Calculations on hexagonal ZrBe2 in P6/mmm with r²SCAN yield a L* value of 75, a colour parameter a* of 7, a b* of 14 and a CIE 1976 a,b chroma of 16. Calculations on monoclinic SrAuSn2 in P21/m with r²SCAN yield a L* value of 74, a colour parameter a* of 3, a b* of -2 and a CIE 1976 a,b chroma of 3. Calculations on tetragonal NdAg2Si2 in I4/mmm with r²SCAN yield a L* value of 73, a colour parameter a* of 3, a b* of 0.00 and a CIE 1976 a,b chroma of 3. With r²SCAN, we obtain for Pd6ZnSi in I4/mmm a L* value of 80, a colour parameter a* of 2, a b* of 3 and a CIE 1976 a,b chroma of 4. With r²SCAN, we obtain for orthorhombic SrNiRhAl5 in Imm2 a L* value of 77, a colour parameter a* of 2, a b* of 5 and a CIE 1976 a,b chroma of 5. Calculations on tetragonal ScTi4Rh5 in P4/mmm with r²SCAN yield a L* value of 72, a colour parameter a* of 4, a b* of -3 and a CIE 1976 a,b chroma of 5. With r²SCAN, we obtain for tetragonal MnGaSi in I4/mmm a L* value of 70, a colour parameter a* of -4, a b* of -2 and a CIE 1976 a,b chroma of 5. With r²SCAN, we obtain for monoclinic PdPt2Ge4 in C2/m a L* value of 80, a colour parameter a* of -1, a b* of 7 and a CIE 1976 a,b chroma of 7. With r²SCAN, we obtain for tetragonal Ni2PdAl2 in P4/mbm a L* value of 77, a colour parameter a* of 3, a b* of 1 and a CIE 1976 a,b chroma of 3. Calculations on LaWMoSi2C in Pmmm with r²SCAN yield a L* value of 77, a colour parameter a* of 1, a b* of 7 and a CIE 1976 a,b chroma of 7. With r²SCAN, we obtain for tetragonal Ir2NiGa in P4/mmm a L* value of 81, a colour parameter a* of -1, a b* of 4 and a CIE 1976 a,b chroma of 4. Calculations on rhombohedral Ni4GaAl3 in R3 with r²SCAN yield a L* value of 76, a colour parameter a* of -5, a b* of -4 and a CIE 1976 a,b chroma of 6. With r²SCAN, we obtain for orthorhombic Tm2AlSi2 in Immm a L* value of 76, a colour parameter a* of 0.00, a b* of 1 and a CIE 1976 a,b chroma of 1. Calculations on tetragonal ScRuGa5 in P4/mmm with r²SCAN yield a L* value of 76, a colour parameter a* of 1, a b* of 0.00 and a CIE 1976 a,b chroma of 1. With r²SCAN, we obtain for tetragonal BaIr2Zn2 in I4/mmm a L* value of 80, a colour parameter a* of 1, a b* of 4 and a CIE 1976 a,b chroma of 4. With r²SCAN, we obtain for Ba3Zn2Al4 in C2/m a L* value of 75, a colour parameter a* of -2, a b* of 0.00 and a CIE 1976 a,b chroma of 2. With r²SCAN, we obtain for tetragonal Hf6AlSn in P4/mmm a L* value of 80, a colour parameter a* of 2, a b* of 3 and a CIE 1976 a,b chroma of 3. With r²SCAN, we obtain for trigonal Ba3YBi2O9 in P-3m1 a L* value of 46, a colour parameter a* of -4, a b* of -6 and a CIE 1976 a,b chroma of 7. Calculations on monoclinic Sr2AgGaN in P21/m with r²SCAN yield a L* value of 68, a colour parameter a* of 7, a b* of 8 and a CIE 1976 a,b chroma of 11. With r²SCAN, we obtain for trigonal Ni2BeSi2 in P-3m1 a L* value of 70, a colour parameter a* of 2, a b* of -6 and a CIE 1976 a,b chroma of 6. With r²SCAN, we obtain for trigonal diniobium carbide in P-3m1 a L* value of 77, a colour parameter a* of 0.00, a b* of 2 and a CIE 1976 a,b chroma of 2. With r²SCAN, we obtain for tetragonal AcAu3Si in I4mm a L* value of 86, a colour parameter a* of 4, a b* of 10 and a CIE 1976 a,b chroma of 11. Calculations on monoclinic La4IrPtI2 in P2/m with r²SCAN+rVV10 yield a L* value of 60, a colour parameter a* of 9, a b* of 4 and a CIE 1976 a,b chroma of 10. With r²SCAN, we obtain for rhombohedral VMo4 in R-3m a L* value of 82, a colour parameter a* of -1, a b* of 1 and a CIE 1976 a,b chroma of 1. With r²SCAN, we obtain for tetragonal CaMg4In15 in P4/mmm a L* value of 95, a colour parameter a* of 0.00, a b* of 1 and a CIE 1976 a,b chroma of 1. With r²SCAN, we obtain for tetragonal CuAu3 in I4/mmm a L* value of 82, a colour parameter a* of 4, a b* of 14 and a CIE 1976 a,b chroma of 14. With r²SCAN, we obtain for monoclinic BaCu3Zn9 in C2/m a L* value of 87, a colour parameter a* of -1, a b* of 1 and a CIE 1976 a,b chroma of 2. With r²SCAN, we obtain for CaY2Cu4Ga2 in C2/m a L* value of 83, a colour parameter a* of -2, a b* of 12 and a CIE 1976 a,b chroma of 13. With r²SCAN, we obtain for SrRhGa2 in Cmcm a L* value of 79, a colour parameter a* of 4, a b* of 16 and a CIE 1976 a,b chroma of 16. With r²SCAN, we obtain for MnSi2 in P4/mmm a L* value of 72, a colour parameter a* of 1, a b* of 1 and a CIE 1976 a,b chroma of 1. Calculations on LaHfN2 in R-3m with r²SCAN yield a L* value of 48, a colour parameter a* of 24, a b* of 3 and a CIE 1976 a,b chroma of 24. Calculations on Zr6Ni16Si7 in Fm-3m with r²SCAN yield a L* value of 79, a b* of 6 and a CIE 1976 a,b chroma of 6.